First-principles data

Within PBE, Mn₂FeNi [P4/mmm] is found to have a net magnetic moment of 7.61 μB/formula unit.
Within r2SCAN, TiTa₂W₅Hg [Cmcm] is found to have a net magnetic moment of 0.00 μB/formula unit.